{"compound": "RaZn2Si2O7", "space_group": "Cmcm", "method": "r²SCAN", "volume of the unit cell (Z = 4) [Å³]": 686.9}
{"compound": "chromium boride Cr6B", "space_group": "Pmmm", "method": "r²SCAN", "unit cell volume (28 atoms) [Å³]": 327.6, "volume per atom [Å³]": 11.70}
{"compound": "Al3B3N5Sb", "space_group": "Cm", "method": "LDA", "volume of the unit cell (Z = 2) [Å³]": 345.3}
{"compound": "InS", "space_group": "P63mc", "method": "GGA-PBEsol", "cell volume (4 atoms) [Å³]": 108.0}
{"compound": "cesium gold chloride Cs3AuCl2", "space_group": "I4/mmm", "method": "GGA-PBEsol", "unit-cell volume (Z = 2) [Å³]": 506.2}
{"compound": "ruthenium cobalt silicide Ru2CoSi", "space_group": "F-43m", "method": "MACE-MPA-0 (machine-learned potential)", "volume of the unit cell [Å³]": 205.2, "number of atoms in the cell": 16}
{"compound": "Pd", "space_group": "Fm-3m", "method": "GGA-PBE", "unit cell volume [Å³]": 61.22, "number of atoms in the cell": 4, "volume per atom [Å³]": 15.31}
{"compound": "Sc2GaS", "space_group": "P63/mmc", "method": "r²SCAN", "volume of the unit cell [Å³]": 155.6, "number of atoms in the cell": 8}
{"compound": "monoclinic K2SnBr6", "method": "r²SCAN", "cell volume [Å³]": 607.0, "number of atoms in the cell": 18}
{"compound": "NASICON-type TlTi2(PO4)3", "method": "r2SCAN+rVV10", "volume of the conventional unit cell (hexagonal axes) [Å³]": 1413, "number of formula units Z": 6, "volume per atom [Å³]": 13.08}
{"compound": "lithium silver chloride Li2AgCl3", "space_group": "Immm", "method": "r2SCAN+SOC", "volume of the unit cell [Å³]": 229.1, "number of atoms in the cell": 12, "volume per atom [Å³]": 19.09}
{"compound": "RuTcBr2Cl4", "space_group": "C2/m", "method": "r2SCAN+rVV10", "volume of the unit cell (16 atoms) [Å³]": 394.6}
{"compound": "AuNi2In", "space_group": "I-4m2", "method": "GGA-PBEsol", "unit cell volume [Å³]": 113.8, "number of formula units Z": 2}
{"compound": "WMoSe3Te", "space_group": "P3m1", "method": "PET-OMAD-S+D3(BJ) (machine-learned potential)", "conventional cell volume [Å³]": 118.5, "number of atoms in the cell": 6}
{"compound": "cerium thorium oxide CeThO4", "space_group": "R-3m", "method": "r²SCAN", "unit cell volume (hexagonal axes) [Å³]": 252.7, "number of formula units Z": 3}
{"compound": "CuAl2PN4", "space_group": "I-4", "method": "HSEsol", "unit cell volume [Å³]": 156.0, "number of atoms in the cell": 16}